{"formula": "YCuIn₄", "sg": "Cmcm", "xc": "r2SCAN", "energy above the hull (EAH) [meV/atom]": 60, "atomisation energy per atom [eV/atom]": 3.25, "DOS at EF [per eV per atom]": 0.36, "bare electronic specific heat coefficient γ [mJ/(mol K²)]": 5.10, "ρ [g/cm^3]": 7.52}
{"formula": "InZrSe₂", "sg": "C2/m", "xc": "r²SCAN+rVV10", "energy above the hull (EAH) [meV/atom]": 74, "atomisation energy per atom [eV/atom]": 4.61, "DOS at EF [per eV per atom]": 0.48, "bare electronic specific heat coefficient γ [mJ/(mol K²)]": 4.56, "ρ [g/cm^3]": 5.80}
{"formula": "ScTi2Co2", "sg": "I4/mmm", "xc": "r2SCAN", "energy above the hull (EAH) [meV/atom]": 159, "atomisation energy per atom [eV/atom]": 4.74, "DOS at EF [per eV per atom]": 0.58, "bare electronic specific heat coefficient γ [mJ/(mol K²)]": 6.80, "ρ [g/cm^3]": 5.44}
{"formula": "Sr₂Zn₂In", "sg": "C2/c", "xc": "r2SCAN", "energy above the hull (EAH) [meV/atom]": 5, "atomisation energy per atom [eV/atom]": 2.15, "DOS at EF [per eV per atom]": 0.43, "bare electronic specific heat coefficient γ [mJ/(mol K²)]": 5.05, "ρ [g/cm^3]": 5.07}
{"formula": "Au2TiAl", "sg": "Fm-3m", "xc": "r2SCAN", "energy above the hull (EAH) [meV/atom]": 38, "atomisation energy per atom [eV/atom]": 4.24, "DOS at EF [per eV per atom]": 0.45, "bare electronic specific heat coefficient γ [mJ/(mol K²)]": 4.24, "ρ [g/cm^3]": 11.81, "ΔHf (incl. SOC) [eV/atom]": -0.493}
{"formula": "MgCu₁₄Si", "sg": "Amm2", "xc": "r2SCAN", "energy above the hull (EAH) [meV/atom]": 61, "atomisation energy per atom [eV/atom]": 3.80, "DOS at EF [per eV per atom]": 0.31, "bare electronic specific heat coefficient γ [mJ/(mol K²)]": 11.8, "ρ [g/cm^3]": 8.25}
{"formula": "RhSn₄", "sg": "I4₁/acd", "xc": "r2SCAN", "energy above the hull (EAH) [meV/atom]": 39, "atomisation energy per atom [eV/atom]": 3.90, "DOS at EF [per eV per atom]": 0.35, "bare electronic specific heat coefficient γ [mJ/(mol K²)]": 4.15, "ρ [g/cm^3]": 8.26, "ΔHf (incl. SOC) [eV/atom]": -0.200}
{"formula": "Au₄Sn₃Bi", "sg": "Cmmm", "xc": "r2SCAN", "energy above the hull (EAH) [meV/atom]": 44, "atomisation energy per atom [eV/atom]": 3.28, "DOS at EF [per eV per atom]": 0.44, "bare electronic specific heat coefficient γ [mJ/(mol K²)]": 8.32, "ρ [g/cm^3]": 11.88, "ΔHf (incl. SOC) [eV/atom]": -0.040}